DFT results

## Cr2TiCN2 [P-3m1], (11-22) surface
r2SCAN meta-GGA results
surface energy per unit area: 2.52 J m⁻²

## Cs2CaGeO4 [I-4], (101) face
r2SCAN meta-GGA results
surface energy per unit area: 0.58 J m⁻²